First-principles data

compound, symmetry, theory, result
MgCdZnTe3, "Imm2, no. 44", PET-OMAD-S+D3(BJ) (machine-learned potential), cell volume V (Z = 2) 367.0 Å³; volume per atom 30.58 Å³
MgIn2, "I4/mmm, no. 139", mBEEF, cell volume V (6 atoms) 141.8 Å³
CsMgBr3, P63/mmc, DFT (PBEsol), cell volume V (10 atoms) 319.3 Å³
BaSrMnWO6, "F-43m, no. 216", SevenNet-0 (machine-learned potential), cell volume V (40 atoms) 563.6 Å³; volume per atom 14.09 Å³
ZrFe2Ga, Fm-3m, DFT (PBEsol), cell volume V 212.4 Å³; number of formula units Z 4
Ti2CGe MAX phase, -, DFT (PBEsol), cell volume V (8 atoms) 104.0 Å³
YFe5, "F-43m, no. 216", DFT (r2SCAN), cell volume V (24 atoms) 346.6 Å³
Ti3SbH2, "P42/mmc, no. 131", DFT (PBE), cell volume V 151.0 Å³; number of formula units Z 2
WMoS3Se, "P3m1, no. 156", PBE+D3(BJ), cell volume V 107.6 Å³; number of atoms in the cell 6; volume per atom 17.94 Å³
Ti3NbPd2, P4/mmm, BEEF-vdW, cell volume V 99.20 Å³; number of formula units Z 1; volume per atom 16.53 Å³
HfVO4, I-4m2, DFT (r2SCAN), cell volume V (12 atoms) 147.5 Å³
Cd6SeTe5, "Pmm2, no. 25", PET-MAD-S 1.6 (machine-learned potential), cell volume V 409.3 Å³; number of formula units Z 1
CuGeAsSe, "R3m, no. 160", DFT (r2SCAN), cell volume V (hexagonal axes) 261.1 Å³; number of atoms in the cell 12; volume per atom 21.76 Å³
InPbSe, R-3m, rev-vdW-DF2, "cell volume V (hexagonal axes, 18 atoms) 601.8 Å³"
rocksalt YbAs, -, rev-vdW-DF2, cell volume V (8 atoms) 191.0 Å³; volume per atom 23.88 Å³
Ni7AgIn4, "Imm2, no. 44", DFT (r2SCAN), cell volume V 344.3 Å³; number of formula units Z 2; volume per atom 14.35 Å³
La2FeCrO6, P21/c, hybrid DFT (HSE06), cell volume V (Z = 2) 238.4 Å³
spinel Co2SiO4, -, r2SCAN+U, cell volume V 541.5 Å³; number of atoms in the cell 56
LuSc3O6, "I212121, no. 24", DFT (r2SCAN), cell volume V (Z = 8) 990.4 Å³; volume per atom 12.38 Å³
MgCd4SeTe4, "Cm, no. 8", DFT (r2SCAN), cell volume V (20 atoms) 671.5 Å³
Cs2CdSe2O6, "R-3m, no. 166", MACE-MPA-0 (machine-learned potential), cell volume V (hexagonal axes) 655.0 Å³; number of formula units Z 3
Ca4HfAs4, "Cm, no. 8", DFT (r2SCAN), cell volume V (Z = 4) 940.7 Å³; volume per atom 26.13 Å³
BaIr2BP, "I4mm, no. 107", DFT (PBEsol), cell volume V (10 atoms) 181.5 Å³
Co2SnSi2, "P-3m1, no. 164", DFT (PBEsol), cell volume V 68.78 Å³; number of atoms in the cell 5